We ran r2SCAN+rVV10 on Zr3MoN5 [P21/m] and found that its volume of the conventional unit cell is 450.4 Å³ and its number of formula units Z is 4.
When In2GaNAs2 [I-4m2] is calculated with PBEsol, the unit cell volume is 259.0 Å³, the number of formula units Z is 2 and the volume per atom is 21.58 Å³.
We ran PET-OMat-S (machine-learned potential) on ZrNbP [I4/mmm] and found that its cell volume V is 209.2 Å³ and its number of formula units Z is 4.
When BaAsO3 [Fm-3m] is calculated with HSE06, the unit cell volume (Z = 8) is 516.9 Å³ and the volume per atom is 12.92 Å³.
When AgAlS2 [Amm2] is calculated with SevenNet-l3i5 (machine-learned potential), the volume of the unit cell (Z = 8) is 702.1 Å³ and the volume per atom is 21.94 Å³.
When Sr24YIr7O48 [P-1] is calculated with r2SCAN, the cell volume V is 1147 Å³, the number of atoms in the cell is 80 and the volume per atom is 14.34 Å³.
We ran GFN1-xTB (tight binding) on Nb [Fm-3m] and found that its unit cell volume is 76.55 Å³, its number of atoms in the cell is 4 and its volume per atom is 19.14 Å³.
When MgMnF6 [P312] is calculated with AM05, the volume of the unit cell (Z = 1) is 89.20 Å³.
We ran PBEsol on In2GaAlO4 [P-31m] and found that its conventional cell volume is 293.4 Å³ and its number of formula units Z is 3.
We ran r2SCAN on Y2Ru2Al [C2/c] and found that its cell volume is 405.0 Å³ and its number of formula units Z is 4.
When Hf2AgIn [P4mm] is calculated with LDA, the unit-cell volume is 78.26 Å³ and the number of atoms in the cell is 4.
When Fe8Al [I4/mmm] is calculated with r2SCAN, the unit cell volume is 214.9 Å³, the number of atoms in the cell is 18 and the volume per atom is 11.94 Å³.
We ran r2SCAN+U on Ba2CaCoNb2F14 [C2/c] and found that its cell volume V (80 atoms) is 1157 Å³.
When KCu2S2 [I4/mmm] is calculated with PBE, the unit cell volume is 197.1 Å³ and the number of formula units Z is 2.
When Ti4TaPd3 [Pmmm] is calculated with r2SCAN, the volume of the unit cell (8 atoms) is 128.2 Å³.
When AgAl2O3Cl [Cm] is calculated with HSE06, the conventional cell volume is 208.1 Å³ and the number of formula units Z is 2.
We ran PET-OMat-S (machine-learned potential) on R8 Ge and found that its unit cell volume (hexagonal axes, 24 atoms) is 520.3 Å³.
When Sr3Al2Sn2 [Immm] is calculated with PBEsol, the cell volume is 431.6 Å³ and the number of formula units Z is 2.
When CuAl2-type Ta2Ni [I4/mcm] is calculated with PET-OMat-S (machine-learned potential), the volume of the unit cell (12 atoms) is 187.5 Å³.
We ran SCAN+rVV10 on rock-salt BaTe [Fm-3m] and found that its unit cell volume is 347.0 Å³ and its number of formula units Z is 4.
When B2 YRh is calculated with PBEsol, the cell volume (Z = 1) is 38.63 Å³.
When wurtzite AlN [P63mc] is calculated with LDA, the volume of the unit cell (4 atoms) is 40.84 Å³.
When YCdO2Cl [P3m1] is calculated with r2SCAN+U, the cell volume is 84.80 Å³ and the number of atoms in the cell is 5.
We ran Stillinger-Weber (force field) on Zn4SSe2Te [Pmm2] and found that its volume of the conventional unit cell is 188.8 Å³ and its number of formula units Z is 1.
When LaCoB [P4/nmm] is calculated with r2SCAN+rVV10, the unit-cell volume (6 atoms) is 106.5 Å³.
When Cd3Se2Te [Cc] is calculated with bond-order (force field), the unit cell volume is 708.5 Å³ and the number of formula units Z is 4.
When ZrS3 [P21/m] is calculated with r2SCAN+D3(BJ), the cell volume V (8 atoms) is 166.2 Å³.
We ran r2SCAN+D3(BJ) on Bi4As2S3 [P-3m1] and found that its unit cell volume (9 atoms) is 236.7 Å³.
When HfZrSn2As2 [Ima2] is calculated with PBEsol, the unit cell volume is 1008 Å³ and the number of formula units Z is 8.
When SbAs3Se6 [P21] is calculated with r2SCAN+rVV10, the cell volume V (20 atoms) is 542.6 Å³.
When KCuS [Cmcm] is calculated with r2SCAN+rVV10, the unit cell volume is 289.2 Å³ and the number of atoms in the cell is 12.
When TiZr2S5Se [Cm] is calculated with r2SCAN+rVV10, the unit cell volume is 399.3 Å³ and the number of atoms in the cell is 18.